Simulation summary

When MgCuP (P4/nmm, No. 129) is calculated with DFT (r2SCAN), the cell volume is 89.48 Å³ and the number of formula units Z is 2. We ran PET-OMAD-S (machine-learned potential) on aluminium arsenide (P4$_2$/mnm, No. 136) and found that its cell volume is 192.0 Å³, its number of atoms in the cell is 8 and its volume per atom is 24.01 Å³. We ran r2SCAN+rVV10 on Sr$_2$ThSn$_2$As$_4$ (P$\bar{3}$m1, No. 164) and found that its cell volume is 254.8 Å³ and its number of atoms in the cell is 9. When Al$_8$Pb (I4/mmm, No. 139) is calculated with hybrid DFT (HSE06), the cell volume is 329.0 Å³ and the number of atoms in the cell is 18. We ran PET-OMat-S (machine-learned potential) on Ti2Mo2Cu (I4/mmm) and found that its cell volume is 153.3 Å³ and its number of formula units Z is 2. When Cd3Sc3Sb3SeS2 (Cm) is calculated with DFT (r2SCAN), the cell volume (24 atoms) is 742.3 Å³ and the volume per atom is 30.93 Å³. When LiZrS$_2$ (P$\bar{3}$m1, No. 164) is calculated with DFT-PBEsol, the cell volume (Z = 1) is 68.24 Å³ and the volume per atom is 17.06 Å³. We ran HSE06+D3(BJ) on C$_{12}$H$_{12}$F$_4$CuN$_2$ (P$\bar{1}$, No. 2) and found that its cell volume is 289.5 Å³ and its number of atoms in the cell is 31. We ran r2SCAN+rVV10 on Na$_2$HgSnS$_4$ (I$\bar{4}$, No. 82) and found that its cell volume (Z = 2) is 418.6 Å³. When Ca$_4$Pd$_4$ZnHg (C2/m, No. 12) is calculated with DFT-PBEsol, the cell volume (20 atoms) is 426.4 Å³. We ran GFN1-xTB (tight binding) on Ge$_3$Si (P$\bar{4}$m2, No. 115) and found that its cell volume is 94.88 Å³, its number of atoms in the cell is 4 and its volume per atom is 23.72 Å³. We ran MACE-MPA-0 (machine-learned potential) on germanium(IV) oxide (C2, No. 5) and found that its cell volume is 485.0 Å³ and its number of formula units Z is 8. We ran DFT (LDA) on PbZnBiI (P$\bar{6}$m2, No. 187) and found that its cell volume is 250.9 Å³ and its number of formula units Z is 2. When disilver telluride (I4/mmm, No. 139) is calculated with DFT (r2SCAN), the cell volume is 149.6 Å³ and the number of atoms in the cell is 6. We ran DFT-PBEsol on yttrium orthoniobate (I4$_1$/amd, No. 141) and found that its cell volume (Z = 4) is 344.6 Å³ and its volume per atom is 14.36 Å³. When ScCu$_2$Ga$_2$ (P4/nmm, No. 129) is calculated with DFT (r2SCAN), the cell volume is 156.3 Å³ and the number of formula units Z is 2. When RbK3Na2Sb2 (P3m1) is calculated with r2SCAN-L, the cell volume is 302.2 Å³ and the number of atoms in the cell is 8. When VWSi$_4$ (C2/m, No. 12) is calculated with DFT-PBEsol, the cell volume (Z = 2) is 155.5 Å³. We ran PET-MAD-S 1.6+D3(BJ) (machine-learned potential) on Mo2SSeTe2 (Cm) and found that its cell volume is 266.7 Å³, its number of atoms in the cell is 12 and its volume per atom is 22.22 Å³. We ran DFT (LDA) on SrCaPd$_2$O$_6$ (Amm2, No. 38) and found that its cell volume is 224.8 Å³, its number of formula units Z is 2 and its volume per atom is 11.24 Å³. When Sr$_2$ErReO$_6$ (Fm$\bar{3}$m, No. 225) is calculated with DFT (r2SCAN), the cell volume (40 atoms) is 556.4 Å³. When WHfCAl (R3m, No. 160) is calculated with DFT-PBE, the cell volume (hexagonal axes) is 180.2 Å³, the number of formula units Z is 3 and the volume per atom is 15.02 Å³. We ran DFT-PBEsol on SrNiSnPb$_2$ (I4mm, No. 107) and found that its cell volume (Z = 2) is 257.7 Å³ and its volume per atom is 25.77 Å³. We ran DFT (r2SCAN) on calcium hydrogen difluoride (Fddd, No. 70) and found that its cell volume is 588.6 Å³ and its number of formula units Z is 8. We ran r2SCAN+rVV10 on KLiRhCl$_6$ (P312, No. 149) and found that its cell volume is 230.6 Å³ and its number of formula units Z is 1. When TaNb3N4 (Pmm2) is calculated with DFT-PBE, the cell volume is 87.59 Å³ and the number of atoms in the cell is 8. We ran DFT (r2SCAN) on Hf$_6$TiN$_8$ (P6$_3$mc, No. 186) and found that its cell volume (30 atoms) is 362.1 Å³ and its volume per atom is 12.07 Å³. When Co$_3$Si (Fm$\bar{3}$m, No. 225) is calculated with DFT (r2SCAN), the cell volume (Z = 4) is 170.2 Å³ and the volume per atom is 10.64 Å³. We ran DFT-PBEsol on CaPtCuSi$_2$ (I$\bar{4}$m2, No. 119) and found that its cell volume (10 atoms) is 164.7 Å³ and its volume per atom is 16.47 Å³. When BaCuBSe$_3$ (P2$_1$, No. 4) is calculated with hybrid DFT (HSE06), the cell volume is 315.1 Å³ and the number of atoms in the cell is 12. When CaMnAu$_2$ (Fm$\bar{3}$m, No. 225) is calculated with DFT-PBEsol, the cell volume is 305.1 Å³, the number of formula units Z is 4 and the volume per atom is 19.07 Å³. When Au$_6$Cu (R$\bar{3}$m, No. 166) is calculated with DFT-PBE, the cell volume (hexagonal axes) is 361.8 Å³ and the number of formula units Z is 3.